Task: estimate the r2SCAN result for La5AuGa2 (I4/mcm).
Answer: net magnetic moment μ 0.10 μB per atom

Q: What does r²SCAN+rVV10 give for C12H14N10O (P-1)?
A: The E_hull is 96 meV per atom, the cohesive energy (E_coh) is 4.93 eV/atom and the mass per unit volume is 1.53 g/cm³.